crystal; symmetry; system; functional; work function φ [eV]
Ba2NbO4; I4/mmm, no. 139; (101)-oriented surface, Ba termination above O; r²SCAN; 2.16